Computed values

K5ScO4 (Pmmn, #59) / r2SCAN meta-GGA / volume of the unit cell (Z = 2): 413.8 Å³ / volume per atom: 20.69 Å³
PbSe2 (lead diselenide) (I4/mcm, #140) / r²SCAN+rVV10 / cell volume V: 321.0 Å³ / number of formula units Z: 4 / volume per atom: 26.75 Å³
HfSTe (F-43m, #216) / DFT (PBEsol) / volume of the unit cell: 1284 Å³ / number of atoms in the cell: 48
Ca2SiS4 (calcium thiosilicate) (P2_1/m, #11) / r2SCAN meta-GGA / unit cell volume (Z = 2): 312.4 Å³ / volume per atom: 22.32 Å³
CdS (Cmc21) / DFT (PBEsol) / unit cell volume (8 atoms): 198.5 Å³
BaZrSe3 (barium zirconium selenide) (C222_1, #20) / r²SCAN+rVV10 / conventional cell volume (20 atoms): 565.4 Å³
Li4Co3TeO8 (R-3m, #166) / PBE+U / volume of the conventional unit cell (hexagonal axes, 48 atoms): 469.0 Å³
WNbCN (P4/mmm, #123) / DFT (PBE) / cell volume V: 42.50 Å³ / number of atoms in the cell: 4
Co2AlO4 (Imma) / DFT (PBEsol) (remark: not the ground state; doubtful) / unit cell volume: 258.9 Å³ / number of atoms in the cell: 28
Sc6Zn5Al (Cmmm, #65) / PET-MAD-S 1.6 (machine-learned potential) / unit cell volume (Z = 2): 449.6 Å³
CuGa5Te8 (P-42m, #111) / r²SCAN+rVV10 / cell volume (Z = 1): 415.9 Å³ / volume per atom: 29.71 Å³
Co7Ag (Fm-3m, #225) / r2SCAN meta-GGA / unit cell volume (Z = 4): 373.4 Å³
LaNiSi (I4_1md, #109) / MACE-MPA-0 (machine-learned potential) / volume of the unit cell: 246.5 Å³ / number of atoms in the cell: 12
LiScIrAs (F-43m, #216) / DFT (PBEsol) / conventional cell volume (16 atoms): 234.5 Å³
NbPt2Se6 (C2/m) / r²SCAN+D3(BJ) / unit cell volume: 404.4 Å³ / number of formula units Z: 2
La4Sb2I3 (P-3m1, #164) / r²SCAN+rVV10 / unit cell volume (9 atoms): 334.4 Å³
Cu2BeGeSe4 (I-42m, #121) / r2SCAN meta-GGA / conventional cell volume (Z = 2): 324.8 Å³
HfZr4Au (P4/mmm, #123) / r2SCAN meta-GGA / volume of the conventional unit cell: 132.1 Å³ / number of atoms in the cell: 6
LiMn3Cl8 (C2/m, #12) / r²SCAN+U+rVV10 / unit cell volume: 527.3 Å³ / number of formula units Z: 2
Sr2LaAlO5 (Pbcm, #57) / r2SCAN meta-GGA / cell volume: 518.8 Å³ / number of atoms in the cell: 36
TbThPd (P42/mcm) / r2SCAN meta-GGA / unit-cell volume (12 atoms): 309.1 Å³ / volume per atom: 25.76 Å³
Au2Al2Se3S (Pm, #6) / HSE06+D3 / volume of the conventional unit cell (8 atoms): 202.7 Å³
InGeSb (Pbcn, #60) / r²SCAN+rVV10 / volume of the conventional unit cell (24 atoms): 727.0 Å³
HfCuSn (P63mc) / PET-OMat-S (machine-learned potential) / cell volume: 112.4 Å³ / number of atoms in the cell: 6 / volume per atom: 18.74 Å³